Calculated properties

- Rb2Fe5O9 [P-3m1]: r2SCAN unit-cell volume (Z = 1) 214.1 Å³, volume per atom 13.38 Å³
- AgMnO3 [P4/mbm, No. 127]: r2SCAN+U cell volume V 102.8 Å³, number of formula units Z 2, volume per atom 10.28 Å³
- bismuth sesquioxide [C2, No. 5]: r2SCAN volume of the conventional unit cell 1090 Å³, number of formula units Z 12, volume per atom 18.17 Å³
- WC-type VN [P-6m2]: r2SCAN unit-cell volume (2 atoms) 16.96 Å³
- LiMg3Ge8 [R-3m, No. 166]: PBEsol unit cell volume (hexagonal axes) 730.1 Å³, number of atoms in the cell 36
- CaLiZrIn [F-43m, No. 216]: PBEsol unit cell volume (16 atoms) 370.8 Å³, volume per atom 23.18 Å³
- Ta3Mo2Rh [P4/mmm]: r2SCAN unit cell volume 98.58 Å³, number of formula units Z 1, volume per atom 16.43 Å³
- Y6Bi17CoO36 [P1, No. 1]: r2SCAN volume of the conventional unit cell 1033 Å³, number of formula units Z 1
- K4LiAl5Te10 [I-4, No. 82]: HSEsol cell volume 2726 Å³, number of formula units Z 4
- HfPS [Immm]: HSE06 volume of the conventional unit cell (12 atoms) 211.0 Å³
- Mo3Te4 [R-3]: r2SCAN+D3(BJ)-ATM cell volume V (hexagonal axes, 42 atoms) 1080 Å³, volume per atom 25.71 Å³
- HfZr2N4 [Imma]: revPBE unit cell volume (28 atoms) 385.7 Å³